First-principles data

Within r²SCAN+U, CrSn(PO4)2 [P21/m, No. 11] is found to have an elastic constant (C46) of 10.2 GPa.

Within DFT (r2SCAN), the Ti-Pd-Sn compound TiPd4Sn [C2/m, No. 12] is found to have an elastic constant (C46) of -8.1 GPa.

Within r²SCAN+rVV10, SnCO3 [Pnma] (remark: elastically unstable) is found to have an elastic constant (C11) of 36.2 GPa, an elastic constant (C12) of 1.4 GPa, an elastic constant (C13) of 9.8 GPa, an elastic constant (C22) of 109 GPa, an elastic constant (C23) of 19.3 GPa and an elastic constant (C33) of 34.4 GPa.

Within DFT (r2SCAN), the calcium lanthanum nitride Ca3La2N4 [C2/m, No. 12] is found to have an elastic constant (C44) of 25.7 GPa, an elastic constant (C55) of 35.2 GPa, an elastic constant (C66) of 28.9 GPa, an elastic constant (C15) of 3.2 GPa, an elastic constant (C25) of 14.9 GPa and an elastic constant (C35) of 34.7 GPa.

YNi2Al3 [P6/mmm] was studied in DFT (r2SCAN), where its elastic constant (C11) equals 215 GPa, its elastic constant (C12) equals 75.4 GPa, its elastic constant (C13) equals 68.2 GPa, its elastic constant (C33) equals 258 GPa and its elastic constant (C44) equals 83.1 GPa.

BaSrPdO3 [Imm2] was studied in DFT (r2SCAN), where its elastic constant (C11) equals 139 GPa, its elastic constant (C12) equals 53.4 GPa, its elastic constant (C13) equals 60.1 GPa, its elastic constant (C22) equals 253 GPa, its elastic constant (C23) equals 55.2 GPa and its elastic constant (C33) equals 220 GPa.

the scandium silver silicide Sc2AgSi3 [Fmmm, No. 69] was studied in DFT (r2SCAN), where its elastic constant (C44) equals 62.6 GPa, its elastic constant (C55) equals 44.9 GPa and its elastic constant (C66) equals 39.6 GPa.

Within DFT (r2SCAN), the La-Fe-Sn compound LaFeSn2 [P-1, No. 2] is found to have an elastic constant (C24) of -4.3 GPa, an elastic constant (C25) of -0.6 GPa, an elastic constant (C26) of -1.2 GPa, an elastic constant (C34) of -8.3 GPa, an elastic constant (C35) of -1.2 GPa and an elastic constant (C36) of -0.6 GPa.

Within r²SCAN+rVV10, Sr12As5N2 [C2/m, No. 12] is found to have an elastic constant (C46) of 2.9 GPa.

the Ti-Cu-Zn compound Ti8Cu3Zn [P4/mmm, No. 123] was studied in DFT (r2SCAN), where its elastic constant (C11) equals 211 GPa, its elastic constant (C12) equals 67.3 GPa, its elastic constant (C13) equals 115 GPa, its elastic constant (C33) equals 165 GPa, its elastic constant (C44) equals 101 GPa and its elastic constant (C66) equals 48.1 GPa.

the Fe-Ni compound FeNi2 [Immm, No. 71] was studied in DFT (r2SCAN), where its elastic constant (C44) equals 145 GPa, its elastic constant (C55) equals 57.0 GPa and its elastic constant (C66) equals 138 GPa.

Within DFT (r2SCAN), Na4P2O7 [P212121] is found to have an elastic constant (C11) of 83.0 GPa, an elastic constant (C12) of 37.7 GPa, an elastic constant (C13) of 15.2 GPa, an elastic constant (C22) of 102 GPa, an elastic constant (C23) of 26.7 GPa and an elastic constant (C33) of 110 GPa.

Within r²SCAN+rVV10, Ba2SnBiAs [P21/m] (remark: elastically unstable) is found to have an elastic constant (C46) of 5.4 GPa.

ScTi3As2 [I4mm] was studied in DFT (r2SCAN), where its elastic constant (C11) equals 185 GPa, its elastic constant (C12) equals 96.0 GPa, its elastic constant (C13) equals 75.8 GPa, its elastic constant (C33) equals 259 GPa, its elastic constant (C44) equals 75.2 GPa and its elastic constant (C66) equals 113 GPa.

MnSbSe4 [C2/m] was studied in r²SCAN+rVV10, where its elastic constant (C11) equals 34.8 GPa, its elastic constant (C12) equals 15.6 GPa, its elastic constant (C13) equals 21.3 GPa, its elastic constant (C22) equals 105 GPa, its elastic constant (C23) equals 28.4 GPa and its elastic constant (C33) equals 104 GPa.

Within DFT (r2SCAN), the Nb-Ni-Al compound Nb2Ni2Al [Cmmm, No. 65] is found to have an elastic constant (C44) of 37.7 GPa, an elastic constant (C55) of 81.6 GPa and an elastic constant (C66) of 112 GPa.

MgAl2Cl8 (magnesium tetrachloroaluminate) [C2/c, No. 15] was studied in r²SCAN+rVV10, where its elastic constant (C11) equals 27.0 GPa, its elastic constant (C12) equals 10.3 GPa, its elastic constant (C13) equals 10.0 GPa, its elastic constant (C22) equals 12.5 GPa, its elastic constant (C23) equals 6.6 GPa and its elastic constant (C33) equals 26.2 GPa.

mawbyite (PbFe2(AsO4)2(OH)2) was studied in r²SCAN+U, where its elastic constant (C46) equals 1.1 GPa.

the Y-Sc-Au compound YSc2Au [Immm, No. 71] was studied in DFT (r2SCAN), where its elastic constant (C11) equals 126 GPa, its elastic constant (C12) equals 48.1 GPa, its elastic constant (C13) equals 51.2 GPa, its elastic constant (C22) equals 119 GPa, its elastic constant (C23) equals 23.1 GPa and its elastic constant (C33) equals 118 GPa.

the strontium iron molybdenum oxide Sr5FeMo4O15 [P1, No. 1] was studied in r²SCAN+U, where its elastic constant (C45) equals -1.2 GPa, its elastic constant (C46) equals 0.7 GPa and its elastic constant (C56) equals -17.8 GPa.

Within r²SCAN+rVV10 and r²SCAN, the copper aluminum telluride CuAl5Te8 [C2, No. 5] is found to have an elastic constant (C46) of 0.0 GPa.

Within r²SCAN+rVV10, Hg3H2As2O8 [C2/c, No. 15] is found to have an elastic constant (C44) of 11.3 GPa, an elastic constant (C55) of 18.7 GPa, an elastic constant (C66) of 19.3 GPa, an elastic constant (C15) of 0.5 GPa, an elastic constant (C25) of 2.3 GPa and an elastic constant (C35) of -15.0 GPa.

the calcium copper silicide Ca2Cu3Si [Cm, No. 8] was studied in DFT (r2SCAN), where its elastic constant (C46) equals 9.2 GPa.

Within r²SCAN+rVV10, the strontium calcium phosphide Sr8CaP6 [R-3, No. 148] is found to have an elastic constant (C11) of 75.5 GPa, an elastic constant (C12) of 37.4 GPa, an elastic constant (C13) of 32.8 GPa, an elastic constant (C33) of 40.4 GPa, an elastic constant (C44) of 33.5 GPa and an elastic constant (C14) of 0.0 GPa.

the strontium tungsten nitride SrWN3 [P1, No. 1] was studied in DFT (r2SCAN), where its elastic constant (C44) equals 50.3 GPa, its elastic constant (C55) equals 71.9 GPa, its elastic constant (C66) equals 63.1 GPa, its elastic constant (C14) equals 6.6 GPa, its elastic constant (C15) equals 17.8 GPa and its elastic constant (C16) equals 6.0 GPa.

Within r²SCAN+rVV10, La6SnP2Te3 [C2/m] is found to have an elastic constant (C11) of 141 GPa, an elastic constant (C12) of 20.3 GPa, an elastic constant (C13) of 26.4 GPa, an elastic constant (C22) of 107 GPa, an elastic constant (C23) of 60.5 GPa and an elastic constant (C33) of 99.7 GPa.

Within DFT (r2SCAN), the lanthanum scandium tantalum oxide La2ScTaO7 [Imma, No. 74] is found to have an elastic constant (C11) of 273 GPa, an elastic constant (C12) of 106 GPa, an elastic constant (C13) of 112 GPa, an elastic constant (C22) of 323 GPa, an elastic constant (C23) of 117 GPa and an elastic constant (C33) of 278 GPa.

C15 ScIr2 was studied in DFT (r2SCAN), where its elastic constant (C11) equals 341 GPa, its elastic constant (C12) equals 184 GPa and its elastic constant (C44) equals 132 GPa.

Within DFT (r2SCAN), CsH3P2O7·H2O [P-1] is found to have an elastic constant (C24) of -2.3 GPa, an elastic constant (C25) of -1.1 GPa, an elastic constant (C26) of -2.5 GPa, an elastic constant (C34) of 4.2 GPa, an elastic constant (C35) of -4.9 GPa and an elastic constant (C36) of -1.7 GPa.

Within DFT (r2SCAN), the barium lanthanum oxide Ba3La4O9 [R3, No. 146] is found to have an elastic constant (C15) of 1.3 GPa.

Within r²SCAN+U, Cr3(P2O7)2 [P-1, No. 2] is found to have an elastic constant (C45) of -6.6 GPa, an elastic constant (C46) of 9.6 GPa and an elastic constant (C56) of -5.8 GPa.

Within r²SCAN+rVV10, PtSe2 (platinum diselenide) [R-3m, No. 166] is found to have an elastic constant (C11) of 156 GPa, an elastic constant (C12) of 55.7 GPa, an elastic constant (C13) of 23.2 GPa, an elastic constant (C33) of 28.3 GPa, an elastic constant (C44) of 11.8 GPa and an elastic constant (C14) of 2.6 GPa.